## KCr2HfO8 [C2/m]
r2SCAN+U results
magnetic moment per atom: 0.08 μB per atom

## CoCuRbBr$_{5}$ [C2/c, no. 15]
r2SCAN+U+rVV10 results
magnetic moment per atom: 0.00 μB per atom

## Y2C [Fd-3m]
DFT-r2SCAN results
magnetic moment per atom: 0.16 μB per atom

## Pt$_{44}$La$_{15}$B$_{16}$ [P4, no. 75]
DFT-r2SCAN results
magnetic moment per atom: 0.00 μB per atom